compound; space group; system; functional; result
tetragonal CaMoO4(001) with a cubic PrN(100) overlayer; -; -; r2SCAN+rVV10; "work of separation 0.81 J/m²; d_min (film–substrate) 2.59 Å; interface dipole barrier -0.46 eV"
Ag3Al5; P2/m; neutral Al-on-Ag antisite (next to 5 Ag and 7 Al), 32-atom cell, Ag-rich; PBEsol; formation energy E_f 0.4 eV